DFT results

formula; space group; case; experiment; theory; remark; result
rhombohedral V4Ca6BaO17; R-3m, #166; holes in the valence band; -; r²SCAN + SOC; The holes are so heavy that they may hop rather than move in bands, which the calculation assumes; "Seebeck coefficient at 300 K (doping 1e+18 per cm³) 767 μV/K; Seebeck coefficient at 300 K (doping 1e+19 per cm³) 568 μV/K; Seebeck coefficient at 300 K (doping 1e+20 per cm³) 369 μV/K; Seebeck coefficient at 300 K (doping 1e+21 per cm³) 164 μV/K"
triclinic KC3O5N4H; P-1, #2; electron transport; -; HSE06 + SOC; The electrons are so heavy that they may hop rather than move in bands, which the calculation assumes; "Seebeck coefficient at 900 K (doping 1e+18 per cm³) -795 μV/K; Seebeck coefficient at 900 K (doping 1e+19 per cm³) -597 μV/K; Seebeck coefficient at 900 K (doping 1e+20 per cm³) -398 μV/K; Seebeck coefficient at 900 K (doping 1e+21 per cm³) -194 μV/K"
orthorhombic NiPNO5; Pmn2_1, #31; -; -; HSE06; -; theoretical band gap 2.71 eV
Sc2InAl3N6; P-3m1; +0.8% biaxial strain in the (0001) plane; -; HSE06; -; volume 10.1 Å³ per atom
tetragonal CdCaRb2As2; P-4m2, #115; -; -; HSE06; -; "theoretical least direct gap 1.36 eV; theoretical band gap with spin-orbit coupling 1.21 eV"
monoclinic lead dioxide(110); C2/m, #12; 8.8 Å slab; bulk PbO2 (β, P42/mnm): optical gap = 1.7 eV; HSE06; -; theoretical band gap 1.41 eV
monoclinic AlGa5N4As2; Cm, #8; -; -; r2SCAN; -; energy of formation -0.46 eV per atom
C11H17NO3; P1; -; -; r²SCAN+rVV10; -; "elastic constant (C24) 1.6 GPa; elastic constant (C25) -0.5 GPa; elastic constant (C26) 0.6 GPa; elastic constant (C34) -1.4 GPa; elastic constant (C35) 4.7 GPa; elastic constant (C36) -4.0 GPa"
monoclinic Y4Sb2AsS; P2/m, #10; -; -; r²SCAN+rVV10; -; resistivity times mean free path along worst axis 29.2 ×10⁻¹⁶ Ω m²
orthorhombic SnCoRhCaSi; Imm2, #44; -; -; SevenNet-0 (machine-learned potential); -; volume 18.7 Å³ per atom
CdZn3Se2Te2; Cm; -; -; PBEsol+D3(BJ); -; energy of formation -0.41 eV per atom
Ag3Al4; R-3m; (11-20) surface, 7.4 Å film; -; LDA; doubtful; density of states within about 0.2 eV of the Fermi level 0.453 states/eV per atom
trigonal ZnCd2Mg3Te6; P3m1, #156; -; -; PET-OMat-S+D3(BJ) (machine-learned potential); -; "lowest optical phonon at the zone centre (negative if imaginary) 18.10 cm⁻¹; mean lattice thermal conductivity at 300 K 2.937 W/(m K); lattice thermal conductivity across the c axis at 300 K 3.281 W/(m K); lattice thermal conductivity along the c axis at 300 K 2.250 W/(m K); mean lattice thermal conductivity at 300 K with a single isotope of each element 2.993 W/(m K)"
PbReO4Cl; Pmn21; electrons; -; HSE06 + SOC; -; "Seebeck coefficient at 600 K (doping 1e+18 per cm³) -745 μV/K; Seebeck coefficient at 600 K (doping 1e+19 per cm³) -546 μV/K; Seebeck coefficient at 600 K (doping 1e+20 per cm³) -348 μV/K; Seebeck coefficient at 600 K (doping 1e+21 per cm³) -152 μV/K"
monoclinic K3InAs2O8; C2/m, #12; -; -; r²SCAN shifted to the HSE06 gap; -; "refractive index at long wavelengths 1.68; electronic permittivity 2.83; refractive index at 589 nm 1.70; birefringence at long wavelengths 0.016; birefringence at 589 nm 0.016; Abbe number 48"
tetragonal Pt4CoV5; P4/mmm, #123; -; -; PBEsol; -; energy of formation -0.49 eV per atom